Simulation summary

compound; space group; theory; remark; E_form [eV per atom]; expt.
Ba2AsF; Fdd2, no. 43; r²SCAN+rVV10; -; -2.29; -
Ga3SbAs2; P3m1; PET-OMat-S+D3(BJ) (machine-learned potential); -; -0.19; -
Al3Ca2As3S2; Pmn21, no. 31; r²SCAN; -; -1.30; -
SnVS4; Cmmm, no. 65; r²SCAN; doubtful: it includes the strain energy of another functional's geometry; -0.58; -
ScI3; P63/mmc, no. 194; r²SCAN+rVV10; -; -1.29; ScI3 (FeCl3 type, R-3): formation enthalpy = -552 kJ/mol (298 K)
cubic spinel V2CoO4; -; r²SCAN; -; -2.26; -
rutile-type IrO2; -; LDA; -; -1.20; formation enthalpy = -241.5 kJ/mol (298 K)
Ga2PdS4; Imma, no. 74; r²SCAN+rVV10; -; -0.57; -
alpha-Ta2C; -; LDA; -; -0.64; formation enthalpy = -48.5 kcal/mol (298 K)
ScKS2; R-3m, no. 166; r²SCAN; -; -2.04; -
AsTaS4; Cmmm, no. 65; MACE-MPA-0 (machine-learned potential); -; -0.43; -
ordered Ga0.75Al0.25Sb0.5As0.5; Pm, no. 6; r²SCAN; doubtful: it includes the strain energy of another functional's geometry; -0.36; -
Ta4Ba5O15; P-3m1, no. 164; r²SCAN; -; -3.31; -
Th2Pb3Cl14; C2, no. 5; GGA-PBE; -; -1.71; -
Mo2Y2O7; I41/a, no. 88; r²SCAN+U; -; -2.96; -
PbCsBrCl2 perovskite; P4/mmm, no. 123; r²SCAN+rVV10; -; -1.69; -
AuLaSiH; P-3m1, no. 164; r²SCAN; -; -0.77; -
GaAlN2; Pmn21; HSE; -; -1.02; -
MnO2H; C2/m, no. 12; r²SCAN; -; -1.67; MnO2H (monoclinic, P21/c): formation enthalpy = -577 kJ/mol (298 K)
ScZr; C2/m; r²SCAN; -; 0.00; -
Sn2CuZr; P4/nmm, no. 129; GGA-PBEsol; -; -0.38; -
WGeSi; I4mm; PET-OMAD-S (machine-learned potential); -; -0.22; -
MoCs2O2S2; C2/c, no. 15; r²SCAN+rVV10; -; -1.76; -
MoFeO4; F-43m, no. 216; r²SCAN; -; -1.83; MoFeO4 (phase not stated): formation enthalpy = -1075 kJ/mol (298 K)
L10 RhTi; -; r²SCAN+rVV10; -; -0.79; RhTi (phase not stated): formation enthalpy = -143 kJ/mol (calorimetry at 1400 K, high-temperature mixing calorimetry)
Zn2MgPr; Fm-3m, no. 225; GGA-PBE; -; -0.33; -
ScCuSrSe3; Cmcm, no. 63; r²SCAN; -; -1.69; -
Pt3LiB; P-62m, no. 189; r²SCAN; -; -0.44; -
SnGeSe2; P4/mmm; LDA; -; -0.32; -
TaPaN3; R3c, no. 161; r²SCAN; -; -1.56; -
1T-SiTe2; P-3m1, no. 164; r²SCAN+D4; -; 0.04; -
ordered Mg0.25Zn0.75O; P-43m, no. 215; GGA-PBEsol; -; -1.77; -